Computed values

Task: estimate the r2SCAN meta-GGA result for Ti4CBi2N [P-3m1].
Answer: absorption of a small sphere in water (400 to 700 nm) 17 μm²/μm³ and absorption of a small sphere in water (700 to 1350 nm) 5.0 μm²/μm³

Q: What does r2SCAN meta-GGA give for RhCoSrO4 [Pnma]?
A: The volume is 10.8 Å³ per atom.

Q: What does PET-OMat-S (machine-learned potential) give for Lu6AlGaN2 [Fm-3m]?
A: The lowest optical phonon at the zone centre (negative if imaginary) is 39.58 cm⁻¹.

Task: estimate the r2SCAN meta-GGA result for PtRuCrW [Pmmm].
Answer: reflectance (450 nm) 60 %, reflectance (550 nm) 63 %, reflectance (633 nm) 65 % and reflectance (650 nm) 65 %

Task: estimate the r2SCAN meta-GGA result for GeRuTe [P21/c] (at T = 600 K).
Answer: cubic forces at classical thermal displacements percent of harmonic 19, four phonon percent of heat carrying phonons scattering 7 and tunnelling percent of conductivity 3

Task: estimate the r2SCAN meta-GGA result for Ni11Ta12B10 [P-6m2].
Answer: strain at the best match to GaN(0001) that keeps its symmetry 1.0 %, smallest cell that fits GaN(0001) within 2% 35 Å², strain at the best simple match to GaN(0001) that keeps its symmetry 1.0 % and strain at the best simple match to GaN(0001) 1.0 %

Task: estimate the r2SCAN meta-GGA result for NaCoAs [P4/nmm].
Answer: calculated band gap 0.00 eV

Q: What does r2SCAN meta-GGA give for SrMgAl2 [Cmcm]?
A: The electrons per atom (filled shells, Al 3p) is 2.9 and the band centre from the Fermi level (filled shells, Al 3p) is -2.14 eV.

Task: estimate the r2SCAN+SOC result for holes in ZnPtTeO6 [P-31c].
Answer: Seebeck coefficient at 900 K (doping 1e+18 per cm³) 847 μV/K, Seebeck coefficient at 900 K (doping 1e+19 per cm³) 648 μV/K, Seebeck coefficient at 900 K (doping 1e+20 per cm³) 450 μV/K and Seebeck coefficient at 900 K (doping 1e+21 per cm³) 249 μV/K

Task: estimate the r2SCAN meta-GGA result for Zn4Ag3MgLa2 [P-4m2].
Answer: absorption of a small sphere in water (400 to 700 nm) 26 μm²/μm³ and absorption of a small sphere in water (700 to 1350 nm) 4.9 μm²/μm³

Task: estimate the r2SCAN+SOC result for conduction electrons in ScY3O6 [R-3].
Answer: highest power factor over relaxation time (with a coefficient of at least 100 microvolt per K, 300 K) 2.9 ×10¹⁰ W/(m K² s)

Task: estimate the r2SCAN with HSE06 band edges result for a missing Hg atom in stannite SnHgCu2S4 (Δμ at the growth limit of lowest defect ΔHf) (remark: further charges may be stable).
Answer: formation energy with Fermi level in mid gap 1.43 eV

Task: estimate the r2SCAN+rVV10 result for non-crystalline Si25.4Mg11.9O62.7 (remark: a learned potential made the glass; this method failed its lab check; its conductivities tend to be low).
Answer: Allen-Feldman thermal conductivity (600 K) 1.21 W/(m K)

Q: What does r2SCAN+rVV10 give for FeSe2(010) with a FePt(101) overlayer?
A: The shortest distance across is 2.36 Å and the interface dipole is 0.00 eV.

Q: What does r2SCAN meta-GGA give for Mn2Ba2As2O [C2/m] (at T = 300 K)?
A: The median free path (heat carriers) is 31 nm, the median speed (heat carriers) is 2.2 km/s and the median lifetime (heat carriers) is 13 ps.

Q: What does PBEsol+DMFT give for Al9WTi2 [Fmmm]?
A: The largest lasting moment of a d shell in the paramagnet is 0.165 μB, the largest instantaneous moment of a d shell is 1.650 μB and the mass enhancement of the quasiparticles is 1.126.

Q: What does r2SCAN meta-GGA give for Sr2RhNbO6 [R-3]?
A: The energy above hull is 0.0 meV/atom, the cohesive energy is 5.93 eV/atom and the density is 6.20 g/cm³.

Task: estimate the r2SCAN meta-GGA result for a (110) slab of Heusler InAu2Sm (outermost layer InAu2Sm, subsurface InAu2Sm).
Answer: tensile surface stress averaged over directions 1.8 N/m

Task: estimate the r2SCAN meta-GGA result for ZrAg3F8 [Pm-3m].
Answer: unscreened plasma energy of free electrons 0.90 eV, lowest plasmon 0.81 eV, width of clear window above plasmon 2.13 eV, sunlight absorbed by an opaque piece 91 %, daylight through a 10 nm film 98 % and mean interband ε2 from 800 to 2500 nm 0.43

Task: estimate the r2SCAN meta-GGA result for LaPO4 [Cmcm] (at T = 300 K).
Answer: frequency below which heat is carried in 100 nm grains (50%) 81 cm-1 and frequency below which heat is carried in 100 nm grains (90%) 183 cm-1

Task: estimate the r2SCAN meta-GGA result for GaGd2Ge [Amm2].
Answer: mean Bader basin volume (Gd) 20.5 Å³, mean Bader basin volume (Ga) 25.9 Å³ and mean Bader basin volume (Ge) 28.5 Å³

Q: What does r2SCAN shifted to the HSE06 gap give for Rb2SiH2F4 [C2/m]?
A: The refractive index at long wavelengths is 1.47, the electronic permittivity is 2.17, the refractive index at 589 nm is 1.48, the birefringence at long wavelengths is 0.022, the birefringence at 589 nm is 0.024 and the Abbe number is 81.

Task: estimate the r2SCAN meta-GGA result for Cs2RbFe(CN)6 [P21/c].
Answer: energy above hull 94 meV/atom, cohesive energy 5.27 eV/atom and density 2.58 g/cm³

Task: estimate the r2SCAN meta-GGA result for CuRh3Y2 [R-3m].
Answer: lattice constant a 5.402 Å and lattice constant c 12.25 Å